| crystal | symmetry | method | magnetization M [μB per atom] |
|---|---|---|---|
| petedunnite (CaZnSi2O6) | C2/c | r2SCAN | 0.0 |
| tetragonal Al$_{3}$Cu$_{2}$AsSe$_{4}$ | P$\bar{4}$m2, No. 115 | r2SCAN | 0.0 |
| tetragonal Rh$_{2}$LaGe$_{7}$ | P4mm, No. 99 | r2SCAN | 0.0 |
| BaCu13 | Fm-3c | r2SCAN | 0.0 |
| rhombohedral NiBaLi$_{6}$O$_{6}$ | R$\bar{3}$m, No. 166 | PBE | 0.0 |
| La2Si2O7 | C2/m | r2SCAN | 0.0 |
| β-PbF$_{2}$ | - | HSE06 | 0.0 |
| RbAc2CuSeS3 | Cmcm | r2SCAN | 0.0 |
| CsNbS2 | P63/mmc | r2SCAN | 0.0 |
| rhombohedral Mo$_{3}$TiNa$_{2}$O$_{12}$ | R3, No. 146 | r2SCAN | 0.0 |
| YOBr | P4/nmm | r2SCAN+D3 | 0.0 |
| AuCrSe4 | P2/m | r2SCAN | 0.0 |